{"formula": "K2Nd(NO3)5·2H2O", "sg": "Fdd2, No. 43", "case": "(110) slab, O (out of O3H) termination above O, NO (out of NO2), a half-occupied layer of N, O (out of NO2), OH, O2H, K, NO2, O2H (out of O3H) and O2H, from the bulk band edges", "xc": "HSE06", "remark": "4f levels left out", "CBM depth below vacuum [eV]": 3.07}
{"formula": "rhombohedral AgBiSe2", "sg": "R-3m, No. 166", "case": "(10-14) slab, AgBiSe2 termination above AgBiSe2, from the bulk band edges", "xc": "r2SCAN", "CBM depth below vacuum [eV]": 4.03}
{"formula": "Ba2InIrO6", "sg": "C2/m, No. 12", "case": "(001) slab, a half-occupied layer of In termination above O, from the bulk band edges", "xc": "HSE06", "CBM depth below vacuum [eV]": 4.15}
{"formula": "YCuHfS4", "sg": "Imma, No. 74", "case": "(001) slab, Hf2S4 termination above Cu, from the bulk band edges", "xc": "HSE06", "CBM depth below vacuum [eV]": 4.94}
{"formula": "VIrGe", "sg": "F-43m, No. 216", "case": "(311) slab, a half-occupied layer of Ir termination above Ge, from the bulk band edges", "xc": "HSE06", "CBM depth below vacuum [eV]": 3.75}
{"formula": "Mg3VO4", "sg": "P2/c, No. 13", "case": "(121) slab, Mg3VO4 termination above Mg3VO4, from the bulk band edges", "xc": "HSE06", "CBM depth below vacuum [eV]": -0.43}
{"formula": "Sc2BiSbTe6", "sg": "Pm, No. 6", "case": "2D form, 2 ML", "xc": "HSEsol", "remark": "doubtful", "CBM depth below vacuum [eV]": 3.42}
{"formula": "ZnNiP4O12", "sg": "C2/c, No. 15", "case": "(001) slab, O termination above O and O, from the bulk band edges", "xc": "r2SCAN+U", "CBM depth below vacuum [eV]": 4.46}
{"formula": "La3VO5(OH)3", "sg": "P21/m, No. 11", "case": "(001) slab, 2 O termination above OH3, from the bulk band edges", "xc": "HSE06", "CBM depth below vacuum [eV]": 1.17}
{"formula": "Ca6SnO8", "sg": "Fm-3m, No. 225", "case": "(100) slab, Ca2SnO4 termination above O, from the bulk band edges", "xc": "HSE06", "CBM depth below vacuum [eV]": 0.98}
{"formula": "Sr2CoTaO6", "sg": "Fm-3m, No. 225", "case": "(110) slab, a half-occupied layer of O termination above Sr2CoTaO2, from the bulk band edges", "xc": "HSE06", "CBM depth below vacuum [eV]": 3.49}
{"formula": "Sr5In2P6", "sg": "Pbam, No. 55", "case": "(100) slab, P termination above Sr, from the bulk band edges", "xc": "HSE06", "CBM depth below vacuum [eV]": 2.81}